First-principles data

Crystal	Space group	Method	Result
La₄Au₂N	I4/mmm	DFT (r2SCAN)	unit cell volume (Z = 2) 385.6 Å³
Mg₃BeN₂O	P4/mmm	DFT (PBEsol)	cell volume (Z = 1) 71.76 Å³; volume per atom 10.25 Å³
BaMgIn2Ga2	P-3m1	SOGGA11	unit-cell volume (6 atoms) 171.6 Å³
beryllia (BeO)	P4₂/mnm	DFT (r2SCAN)	unit cell volume 57.12 Å³; number of formula units Z 4
dinickel silicide (Ni₂Si)	P6̄2m	MACE-MPA-0 (machine-learned potential)	unit-cell volume 99.08 Å³; number of atoms in the cell 9
hawleyite (cadmium(II) sulfide)	-	PET-OMAD-S (machine-learned potential)	unit cell volume (8 atoms) 198.0 Å³
CaAu₃Zn₃	P6₃/m	DFT (r2SCAN)	unit-cell volume 255.7 Å³; number of formula units Z 2
Zn3Ga3Si2TaO14	P321	MACE-MPA-0 (machine-learned potential)	unit cell volume 265.8 Å³; number of formula units Z 1
TbNi2Sb2	P4/nmm	DFT (r2SCAN)	cell volume 191.6 Å³; number of formula units Z 2
ScZr₂N₃	P3̄m1	DFT (r2SCAN)	unit-cell volume 70.97 Å³; number of atoms in the cell 6; volume per atom 11.83 Å³
CsZnInBr₂Cl₄	C2	DFT (r2SCAN)	conventional cell volume 601.4 Å³; number of formula units Z 2; volume per atom 33.41 Å³
MgSn3O4	P4/mmm	rev-vdW-DF2	conventional cell volume (Z = 1) 132.9 Å³
3R-tungsten disulphide	-	PBE+D3(BJ)	cell volume (hexagonal axes, 9 atoms) 156.3 Å³
GeSiO4	I-4	DFT (r2SCAN)	cell volume V 182.8 Å³; number of formula units Z 2; volume per atom 15.23 Å³
ZrTi3Ag4	P4mm	DFT (PBEsol)	cell volume 137.5 Å³; number of formula units Z 1; volume per atom 17.19 Å³
trilithium vanadate (Li₃VO₄)	P2/c	hybrid DFT (HSE06)	volume of the conventional unit cell 134.3 Å³; number of atoms in the cell 16